Simulation summary

crystal; space group; case; method; remark; result; lab value
Mg₂AuAg; Fm-3m, cubic; initial symmetry I4/mmm; LAK; -; "density of states within about 0.2 eV of the Fermi level 0.267 states/eV per atom; mean Fermi velocity 12.96 10⁵ m/s; energy relative to the Fm-3m structure -2.50 meV/atom"; -
Ti₆P₂O; C2/m, monoclinic; -; HISS; -; density of states within about 0.2 eV of the Fermi level 0.375 states/eV per atom; -
LaYSeTe; R3m; -; LDA (VWN); -; "density of states within about 0.2 eV of the Fermi level 0.492 states/eV per atom; mean Fermi velocity 4.012 10⁵ m/s"; -
ZrWSe₂Te₂; P3m1, trigonal; -; rSCAN; -; density of states within about 0.2 eV of the Fermi level 0.303 states/eV per atom; -
Ti₄N; Pm-3m, cubic; -; r2SCAN; -; "density of states within about 0.2 eV of the Fermi level 0.923 states/eV per atom; Drude plasma energy (mean over directions) 3.518 eV; resistivity times mean free path, ρλ (mean over directions) 11.27 10⁻¹⁶ Ω m²"; -
Nb₃V₂Cr; Cmmm, orthorhombic; +3.6% (001) biaxial strain; HSE06; -; "density of states within about 0.2 eV of the Fermi level 0.884 states/eV per atom; energy relative to the unstrained cell 33.82 meV/atom; mean in-plane stress, positive in tension 10.11 GPa"; -
TaNbInGe; P-3m1, trigonal; -; WC; -; density of states within about 0.2 eV of the Fermi level 0.710 states/eV per atom; -
PdV₂Se₆; C2/m, monoclinic; -; rev-vdW-DF2; -; density of states within about 0.2 eV of the Fermi level 0.685 states/eV per atom; -
LiY₂Cu₂; P4/mbm, tetragonal; at 8 GPa; mBEEF; doubtful; density of states within about 0.2 eV of the Fermi level 0.730 states/eV per atom; -
Ag₈In₃(110) surface; C2/m, monoclinic; d_slab = 11.2 Å; PBEsol; -; density of states within about 0.2 eV of the Fermi level 0.302 states/eV per atom; -
dititanium carbide; -; (100) surface slab, approximately 10 Å thick; PBEsol; -; density of states within about 0.2 eV of the Fermi level 0.912 states/eV per atom; -
V₃Mo₂Pd(110) surface; P4/mmm, tetragonal; d_slab = 8.7 Å; HSE06; -; density of states within about 0.2 eV of the Fermi level 0.618 states/eV per atom; -
BaCu3O4; Cmmm; +3% biaxial strain in the (010) plane; PBEsol; -; "density of states within about 0.2 eV of the Fermi level 0.342 states/eV per atom; spin polarisation near the Fermi level -0.23 %; largest spin moment on one atom 0.189 μB; energy relative to the unstrained cell 11.94 meV/atom; mean in-plane stress, positive in tension 4.146 GPa"; -
TaNi₂Si₃; P-4m2, tetragonal; -; HISS; -; density of states within about 0.2 eV of the Fermi level 0.276 states/eV per atom; -
tin telluride; Cmcm, orthorhombic; -; optB88-vdW; -; "density of states within about 0.2 eV of the Fermi level 0.255 states/eV per atom; mean Fermi velocity 5.289 10⁵ m/s"; -
BaAu₅; F-43m, cubic; -; LDA; -; density of states within about 0.2 eV of the Fermi level 0.431 states/eV per atom; -
La₄Pb₂O; I4/mmm, tetragonal; -1.2% uniaxial deformation along [100]; MGGAC; -; density of states within about 0.2 eV of the Fermi level 1.124 states/eV per atom; -
HfMnSe₄; C2/m, monoclinic; -; r²SCAN+rVV10; -; "density of states within about 0.2 eV of the Fermi level 0.227 states/eV per atom; spin polarisation near the Fermi level 65.62 %; shear modulus (Hill average) 18.82 GPa; Young's modulus (Hill average) 47.44 GPa; largest spin moment on one atom 3.453 μB; Poisson's ratio (Hill average) 0.261"; -
HfNbCSi; R3m; -; r2SCAN; -; "density of states within about 0.2 eV of the Fermi level 0.708 states/eV per atom; mean Fermi velocity 3.409 10⁵ m/s"; -
NaCl-type zinc sulfide; -; -; LDA (VWN); -; "density of states within about 0.2 eV of the Fermi level 0.275 states/eV per atom; mean Fermi velocity 3.742 10⁵ m/s"; -
V₂Ir₃Zn; P4/mmm, tetragonal; at 1.5 GPa; vdW-DF2; -; density of states within about 0.2 eV of the Fermi level 1.062 states/eV per atom; -
GeTe; P3m1; -; LDA; -; "density of states within about 0.2 eV of the Fermi level 0.168 states/eV per atom; mean Fermi velocity 6.487 10⁵ m/s"; -
Ca₂ZnAl₆; C2/m, monoclinic; -; r2SCAN; -; density of states within about 0.2 eV of the Fermi level 0.345 states/eV per atom; -
ScZrAl; I4mm, tetragonal; -; r2SCAN; -; "density of states within about 0.2 eV of the Fermi level 0.729 states/eV per atom; mean Fermi velocity 3.471 10⁵ m/s; shear modulus (Hill average) 43.33 GPa; Young's modulus (Hill average) 111.6 GPa; elastic constant C11 145.7 GPa; elastic constant C12 32.81 GPa"; -
RaAu₂Cl₆; Immm, orthorhombic; -; SCAN+rVV10; -; density of states within about 0.2 eV of the Fermi level 0.125 states/eV per atom; -
MgCoIrSn; F-43m, cubic; -1.5% (110) biaxial strain; WC; -; "density of states within about 0.2 eV of the Fermi level 0.516 states/eV per atom; mean Fermi velocity 3.379 10⁵ m/s; spin polarisation near the Fermi level 26.50 %; largest spin moment on one atom 0.225 μB"; -
Na6CdSn2; C2/m; -; AM05; -; density of states within about 0.2 eV of the Fermi level 0.151 states/eV per atom; -
FeCo₃Pd₃(010) surface; Imm2, orthorhombic; d_slab = 3.5 Å; PBEsol; -; "density of states within about 0.2 eV of the Fermi level 1.224 states/eV per atom; spin polarisation near the Fermi level -67.57 %; largest spin moment on one atom 2.961 μB"; -
NpCo₂; Fd-3m, cubic; -; MS-PBEl; -; "density of states within about 0.2 eV of the Fermi level 1.748 states/eV per atom; spin polarisation near the Fermi level 54.59 %; largest spin moment on one atom 2.343 μB"; ordered moment 0.5 μB (cubic Laves phase (MgCu2 type), for Np, neutron diffraction or Mössbauer)
Y5CoPd4; P4/mmm; on the lattice of Y5CoAg4; HSE06; -; "density of states within about 0.2 eV of the Fermi level 0.496 states/eV per atom; spin polarisation near the Fermi level -0.16 %; largest spin moment on one atom 1.789 μB"; -
B₃N₂As; P3m1, trigonal; at 8 GPa; r2SCAN; -; "density of states within about 0.2 eV of the Fermi level 0.076 states/eV per atom; Drude plasma energy (mean over directions) 3.350 eV; Drude plasma energy (in the basal plane) 3.656 eV; Drude plasma energy (along c) 2.633 eV; resistivity times mean free path, ρλ (mean over directions) 30.22 10⁻¹⁶ Ω m²; resistivity times mean free path, ρλ (in the basal plane) 26.13 10⁻¹⁶ Ω m²"; -
Cu₂Ni; Cmcm, orthorhombic; with the lattice vectors of Cu₂Al; HSE06; -; density of states within about 0.2 eV of the Fermi level 0.251 states/eV per atom; -